[r2SCAN+rVV10] 2H-AgCoO2 [No. 194]: density = 7.68 g cm⁻³, ΔE vs. competing phases = -107 meV per atom, E_coh = 4.50 eV atom⁻¹
[DFT-r2SCAN] CaGeLi2O4 [No. 121]: density = 3.66 g cm⁻³, ΔE vs. competing phases = -15 meV per atom, E_coh = 5.01 eV atom⁻¹
[DFT-r2SCAN] BeMo2O7 [No. 5]: density = 3.57 g cm⁻³, ΔE vs. competing phases = 48 meV per atom, E_coh = 5.70 eV atom⁻¹
[DFT-r2SCAN] Ca4Mg4Fe3H22 [P-43m]: density = 2.54 g cm⁻³, ΔE vs. competing phases = -8 meV per atom, E_coh = 2.91 eV atom⁻¹
[DFT-r2SCAN] Ag3Gd [No. 139]: density = 9.70 g cm⁻³, E_coh = 3.32 eV atom⁻¹, N(EF) = 0.52 per eV per atom
[DFT-r2SCAN] CuScSi [No. 194]: density = 4.77 g cm⁻³, ΔE vs. competing phases = 40 meV per atom, E_coh = 4.85 eV atom⁻¹, N(EF) = 0.39 per eV per atom; vs lab value: CuScSi (TiNiSi type, Pnma): density 4.81 g/cm³ (X-ray density, X-ray diffraction)
[DFT-r2SCAN] O13Rb2W4 [No. 35]: density = 6.67 g cm⁻³, ΔE vs. competing phases = 7 meV per atom, E_coh = 6.07 eV atom⁻¹
[r2SCAN+rVV10] Cs2PoSe3 [No. 8]: density = 4.72 g cm⁻³, E_coh = 2.85 eV atom⁻¹
[DFT-r2SCAN] NaNb3O4 [No. 115]: density = 6.89 g cm⁻³, ΔE vs. competing phases = 573 meV per atom, E_coh = 5.74 eV atom⁻¹, N(EF) = 0.42 per eV per atom
[r2SCAN+U] AuF6V [No. 2]: density = 5.34 g cm⁻³, ΔE vs. competing phases = 43 meV per atom
[DFT-PBEsol] CaLu2O5Pb [No. 63]: density = 8.81 g cm⁻³
[r2SCAN+rVV10] RbSb2 [No. 12]: density = 4.55 g cm⁻³, ΔE vs. competing phases = -21 meV per atom, E_coh = 2.54 eV atom⁻¹
[r2SCAN+rVV10] Eu2WO2N2 [I4/mmm]: density = 9.52 g cm⁻³, E_coh = 6.18 eV atom⁻¹, N(EF) = 0.64 per eV per atom
[r2SCAN+U] Fe3GeO6 [No. 5]: density = 5.13 g cm⁻³, ΔE vs. competing phases = 51 meV per atom, N(EF) = 0.10 per eV per atom
[r2SCAN+rVV10] CrO4S [No. 15]: density = 3.40 g cm⁻³, ΔE vs. competing phases = 180 meV per atom, E_coh = 4.71 eV atom⁻¹
[r2SCAN+D4] Ti2U [No. 160]: density = 10.06 g cm⁻³, ΔE vs. competing phases = 166 meV per atom, N(EF) = 1.07 per eV per atom
[DFT-PBE] Mo2N2Ta3W [No. 99]: density = 14.42 g cm⁻³, ΔE vs. competing phases = 39 meV per atom, E_coh = 7.59 eV atom⁻¹, N(EF) = 0.32 per eV per atom
[DFT-r2SCAN] CaPtGe [P213]: density = 7.59 g cm⁻³, ΔE vs. competing phases = 37 meV per atom, E_coh = 4.82 eV atom⁻¹, N(EF) = 0.19 per eV per atom
[DFT-r2SCAN] La3Ni4Si4 [No. 139]: density = 6.26 g cm⁻³, ΔE vs. competing phases = 31 meV per atom, E_coh = 5.20 eV atom⁻¹, N(EF) = 0.79 per eV per atom
[DFT-PBE] BiPr3Te3 [No. 161]: density = 7.49 g cm⁻³, ΔE vs. competing phases = 2 meV per atom
[DFT-r2SCAN] CuLi3Na2O4 [No. 12]: density = 2.96 g cm⁻³, ΔE vs. competing phases = 42 meV per atom, E_coh = 3.75 eV atom⁻¹
[r2SCAN+rVV10] BaHfSe3 [No. 63]: density = 6.81 g cm⁻³, ΔE vs. competing phases = 36 meV per atom, E_coh = 5.31 eV atom⁻¹
[DFT-r2SCAN] Al2Ti [No. 129]: density = 3.58 g cm⁻³, ΔE vs. competing phases = 17 meV per atom, E_coh = 4.41 eV atom⁻¹, N(EF) = 0.36 per eV per atom; vs lab value: Al2Ti (I41/amd): density 3.512 g/cm³ (X-ray density)
[DFT-r2SCAN] LaAcNi4P4 [Cmmm]: density = 7.20 g cm⁻³, ΔE vs. competing phases = 37 meV per atom, E_coh = 4.98 eV atom⁻¹, N(EF) = 0.73 per eV per atom